Y3Co2Ga3 [Cmcm] by r2SCAN → Y 4d partial density of states at the Fermi level per eV per Y atom 0.57, Co 3d partial density of states at the Fermi level per eV per Co atom 0.54, Ga 4s partial density of states at the Fermi level per eV per Ga atom 0.029, Ga 4p partial density of states at the Fermi level per eV per Ga atom 0.35
Mg3Ga [Pm-3m] by r2SCAN → single-crystal elastic constant C11 75.5 GPa, single-crystal elastic constant C12 32.9 GPa, single-crystal elastic constant C44 29.7 GPa
Hf7B4C4 [Immm] by r2SCAN → density of states at the Fermi energy 0.15 per eV per atom
bixbyite indium oxide, Mg_In by HSE06 (remark: the host may rearrange around Mg_In(+1)) → net spin magnetic moment m_s at defect charge +1 2 μB
Rb2MgSnSe4 [I-42m] by r2SCAN+rVV10 → electron effective mass in the ab plane 0.51 m_e, electron effective mass along the c axis 0.30 m_e
Ga5N4Sb [Imm2] by HSE06 → density of states N(E) averaged over approximately E_F ± 0.2 eV 0.088 states/eV per atom
Cs2Cd2S3 [C2/m], (010) surface, atoms: as cut by r2SCAN+rVV10 → surface semilocal IP 4.51 eV, surface electron affinity E_ea calculated with a semilocal XC functional 2.58 eV
LiBC (lithium borocarbide) [R3m] by HSE06 → calculated smallest valence-to-conduction band separation at the same k-point 2.37 eV